r²SCAN+rVV10 gives trigonal CoN2F2 in P-3m1 a highest phonon frequency of 2413 cm-1, a mean phonon frequency of 360 cm-1, a Debye temperature of the mean phonon frequency of 691 K, a widest phonon gap of 1953 cm-1, a zero point energy of 67.0 meV/atom and an isochoric specific heat at 298 K of 0.835 J/(g K).

r²SCAN+rVV10 predicts that monoclinic Mg(ClO3)2·2H2O in P21/c has a highest phonon frequency of 3647 cm-1, a highest longitudinal phonon frequency at gamma of 3647 cm-1, a mean phonon frequency of 763 cm-1, a Debye temperature of the mean phonon frequency of 1463 K, a widest phonon gap of 1820 cm-1 and a zero point energy of 141.8 meV/atom.